Computed values

Zr3O2S [P63/mmc, no. 194], at the lattice parameters of Zr3C2S | DFT-r2SCAN | density of states within about 0.4 eV of the Fermi level: 0.548 states/eV per atom
InIr2O6 [P21/m] | DFT-r2SCAN | gain of the lowest order found, collinear or not, over the try's own: 0.0 meV per magnetic atom | gain of a non-collinear order with the crystal held: 0.0 meV per magnetic atom | gain of a non-collinear order over the lowest collinear one: 0.0 meV per magnetic atom | gain of a non-coplanar order over the lowest flat or collinear one: 0.0 meV per magnetic atom | lead of the lowest order, collinear or not, over parallel spins: 4 meV per magnetic atom | magnetisation with spins free to turn: 0.00 T
Bi2CdS4 [C2/m, no. 12] | r2SCAN+rVV10 | nearest neighbours (Cd–S): 2.56 Å | nearest neighbours (Bi–S): 2.63 Å
Mg3PN [R-3c, no. 167] | DFT-r2SCAN | mean Bader charge (Mg): 1.67 e | mean Bader charge (P): -2.48 e | mean Bader charge (N): -2.53 e
VNi6Pd [P4/mmm, no. 123] | DFT-r2SCAN | interband ε2 (0.5 eV): 90 | interband ε2 (0.75 eV): 79 | interband ε2 (1 eV): 82 | interband ε2 (1.25 eV): 71 | interband ε2 (1.5 eV): 57 | interband ε2 (2 eV): 32
HfP2O6F2 [P-3m1] | r2SCAN+rVV10 | cohesive energy with spin-orbit coupling: 5.94 eV/atom
MgMoTeO6 [P21212, no. 18] | r2SCAN+rVV10 | mean electron effective mass: 1.80 electron masses
Zn4TeS3 [R3m, no. 160] | DFT-HSE06 | calculated band gap: 1.19 eV
K4B10O15(OH)4 [C2/c, no. 15], O vacancy (VO), site (0.02, 0.21, 0.63), multiplicity 8, Wyckoff letter f | r2SCAN with HSE06 band edges (remark: further charges may be stable) | transition level above valence band (+2/0): 3.82 eV | transition level below conduction band (+2/0): 3.19 eV
CsNiCr2O8 [P-1, no. 2] | r2SCAN+U | magnetisation: 0.062 T
InB5O8(OH)2 [C2, no. 5], absolute temperature 600 K | DFT-r2SCAN | frequency below which heat is carried in 100 nm grains (50%): 118 cm-1 | frequency below which heat is carried in 100 nm grains (90%): 457 cm-1
Tl3NbS4 [P-1, no. 2] | r2SCAN+rVV10 | formation energy: -0.77 eV per atom
grossite (CaAl4O7), Mg at the Al position (MgAl), site (0.12, 0.44, 0.74), multiplicity 8, Wyckoff letter f | r2SCAN with HSE06 band edges (remark: further charges may be stable) | transition level above valence band (0/-1): 1.87 eV | transition level below conduction band (0/-1): 3.95 eV
NbGe2 [P6422, no. 181] | DFT-r2SCAN | resistivity times mean free path along worst axis: 18.1 ×10⁻¹⁶ Ω m²
Hf6FeZn2 [P-62m, no. 189] | DFT-r2SCAN | calculated band gap with spin-orbit coupling: 0.00 eV
I4/mmm TiAl3(001) on P-1 Mg2V2O7(001) | r2SCAN+rVV10 with HSE06 band edges (remark: this method failed a lab check: a barrier's change between two metals on one substrate) | electron barrier: 0.47 eV | hole barrier: 3.76 eV